1. platinum thallium bismuth iodide (Pt4Tl2Bi3I3) [Cm, no. 8]: PBE+D3(BJ) volume of the unit cell (24 atoms) 663.9 Å³
2. NaBeP [P4/nmm]: hybrid DFT (HSE06) volume of the unit cell (Z = 2) 93.73 Å³
3. hexagonal HgO: PBE+D3(BJ) volume of the unit cell (Z = 3) 101.6 Å³
4. barium strontium gallium silicide (BaSrGa2Si2) [P4mm, no. 99]: DFT (r2SCAN) volume of the unit cell (6 atoms) 158.8 Å³
5. CuIn3P2S2 [P-4m2, no. 115]: SevenNet-l3i5 (machine-learned potential) volume of the unit cell 192.2 Å³, number of formula units Z 1, volume per atom 24.02 Å³
6. lanthanum molybdenum nitride (LaMoN3) [P2_1/m, no. 11]: DFT (PBEsol) volume of the unit cell 165.1 Å³, number of atoms in the cell 10
7. calcium copper oxide (Ca2CuO3) [Immm, no. 71]: PET-OMAD-S (machine-learned potential) volume of the unit cell (Z = 2) 146.7 Å³, volume per atom 12.22 Å³
8. Ag2CdSnSe3S [P1, no. 1]: r²SCAN+rVV10 volume of the unit cell 210.9 Å³, number of atoms in the cell 8
9. Rb2TcBr2I4 [C2/m, no. 12]: MACE-MPA-0 (machine-learned potential) volume of the unit cell 742.7 Å³, number of formula units Z 2
10. lead zirconium oxide (PbZrO3) [Imma, no. 74]: PET-MAD-S 1.6+D3(BJ) (machine-learned potential) volume of the unit cell 280.4 Å³, number of formula units Z 4
11. strontium iron tin oxide (SrFe2SnO6) [P4/mmm, no. 123]: MACE-MPA-0 (machine-learned potential) volume of the unit cell (Z = 1) 120.1 Å³
12. indium gallium aluminum phosphide (In2Ga3AlP6) [Cm, no. 8]: DFT (PBEsol) volume of the unit cell (24 atoms) 523.3 Å³, volume per atom 21.81 Å³
13. monoclinic KClO3: SCAN volume of the unit cell 166.6 Å³, number of atoms in the cell 10
14. lead zirconium hafnium oxide (Pb3ZrHf2O9) [P4/mmm, no. 123]: DFT (LDA) volume of the unit cell (15 atoms) 205.2 Å³
15. rock-salt SrO [Fm-3m]: PET-OMATPES (a learned potential that was trained on r²SCAN), at its own relaxed structure and not DFT's volume of the unit cell (Z = 4) 138.0 Å³, volume per atom 17.25 Å³
16. intermetallic LaCuAuGa2 [I-4m2, no. 119]: vdW-DF-cx volume of the unit cell (Z = 2) 195.8 Å³
17. GeSi5N8 [I-4, no. 82]: GFN1-xTB (tight binding) volume of the unit cell 298.2 Å³, number of atoms in the cell 28
18. Sr2YScAu4Zn4 [C2/m, no. 12]: DFT (PBEsol) volume of the unit cell (Z = 2) 517.7 Å³
19. TiSn3S7Se [Pm, no. 6]: rev-vdW-DF2 volume of the unit cell 271.0 Å³, number of atoms in the cell 12
20. intermetallic Cd6Cu [R-3, no. 148]: r²SCAN+SOC volume of the unit cell (hexagonal axes, Z = 3) 432.6 Å³
21. HgMoF6 [R-3m]: SevenNet-0 (machine-learned potential) volume of the unit cell (hexagonal axes, Z = 3) 544.6 Å³, volume per atom 22.69 Å³
22. intermetallic Re47Pt [P-62m, no. 189]: DFT (r2SCAN) volume of the unit cell (48 atoms) 705.6 Å³
23. CsK2Sb [Fm-3m]: PET-OMat-S+D3(BJ) (machine-learned potential) volume of the unit cell (16 atoms) 628.8 Å³
24. rubidium thallium uranium selenide (RbTl3U2Se6) [C2/m, no. 12]: r²SCAN+rVV10 volume of the unit cell 752.9 Å³, number of formula units Z 2